Calculated properties

According to PET-OMAD-S (machine-learned potential), tetragonal Hf₄SiP (space group P4/mcc, No. 124) has a volume of the unit cell (Z = 2) of 213.4 Å³ and a volume per atom of 17.78 Å³.
According to EAM (force field), tetragonal Cu₃Ag₅ (space group I4mm, No. 107) has a volume of the unit cell of 247.3 Å³, a number of atoms in the cell of 16 and a volume per atom of 15.46 Å³.